DFT results

r2SCAN+rVV10 gives the cubic BN (110)/orthorhombic Rh2O3 (100) interface, lattice match 2 a work of separation of 1.58 J/m², a shortest distance across of 1.43 Å and an interface dipole of 1.28 eV.

r2SCAN+rVV10 gives amorphous Sb23Ge9In5Se63 (remark: a learned potential made the glass) a harmonic heat capacity (500 K) of 0.273 J/(g K) and a harmonic heat capacity (600 K) of 0.274 J/(g K).

r2SCAN+U shifted to the HSE06 gap gives monoclinic ZnFeGe2O6 in P21/c, monoclinic a refractive index at long wavelengths of 1.88, an electronic permittivity of 3.52, a refractive index at 589 nm of 1.92, a birefringence at long wavelengths of 0.032, a birefringence at 589 nm of 0.033 and an onset of direct absorption at 1 per μm of 3.79 eV.

r2SCAN+rVV10 gives triclinic C21H25NO6 in P1, triclinic a distance to the next valence band of 0.02 eV.

DFT (r2SCAN) gives Pd6Cu2B in Fm-3m a lattice constant a of 7.930 Å, a density of 10.34 g/cm³, a mean distance to the nearest neighbour of 2.204 Å, a shortest distance from Cu to its first shell of neighbours of 2.804 Å and a longest distance from Cu to its first shell of neighbours of 2.804 Å.

PBEsol+U gives rhombohedral Gd6WO12 in R-3, rhombohedral a strongest infrared line of 300 cm-1, a strongest infrared line's intensity of 6967 km/mol, a total infrared intensity of 20241 km/mol and a highest polar longitudinal frequency of 655 cm-1.

DFT (r2SCAN) predicts that orthorhombic YbPdGa2 in Cmcm, orthorhombic has a unscreened plasma energy of free electrons of 4.28 eV, a least unscreened plasma energy over polarisations of 4.06 eV, a lowest plasmon of 13.33 eV, a plasmonic quality −ε1/ε2 at 633 nm of 0.31, a sunlight absorbed by an opaque piece of 37 % and a daylight through a 10 nm film of 30 %.

r2SCAN+rVV10 shifted to the HSE06 gap gives Cs3SmTb2Te6 in C2/m a refractive index at 589 nm (perpendicular to the ab plane) of 2.63, a refractive index at 589 nm (along b) of 2.85 and a refractive index at 589 nm (along a) of 2.85.